Ge3 O8 Ti1 (space group #12) was studied in r2SCAN, where its unit cell volume (Z = 2) equals 230.2 Å³ and its volume per atom equals 9.590 Å³.
As4 Mg3 Sb2 (space group #98) was studied in r²SCAN+rVV10, where its unit cell volume equals 943.6 Å³ and its number of formula units Z equals 4.
Within r²SCAN+rVV10, Ca1 Cd1 Na2 Sb2 (space group #26) is found to have a volume of the unit cell (Z = 2) of 329.9 Å³.
Be1 O2 Zn1 (space group #122) was studied in MACE-MPA-0 (machine-learned potential), where its unit cell volume equals 149.4 Å³ and its number of formula units Z equals 4.
ordered Al0.25Sc0.25In0.5N (space group #10) was studied in PBEsol, where its cell volume equals 89.68 Å³, its number of atoms in the cell equals 8 and its volume per atom equals 11.21 Å³.
Al2AsSb (space group F-43m) was studied in MACE-MPA-0 (machine-learned potential), where its unit-cell volume equals 1687 Å³ and its number of atoms in the cell equals 64.
Ba2YbI6 (space group P-62m) was studied in r²SCAN+rVV10, where its cell volume V equals 343.4 Å³, its number of formula units Z equals 1 and its volume per atom equals 38.16 Å³.
double perovskite La2CoRuO6 was studied in PBE+U, where its unit cell volume equals 253.6 Å³ and its number of formula units Z equals 2.